Calculated properties

With r2SCAN+rVV10 with HSE06 band edges, we obtain for YCuS2(100) grown on SrS(100) a VBO (YCuS2 − SrS) of 0.0951 eV and a CBO (YCuS2 − SrS) of -0.670 eV.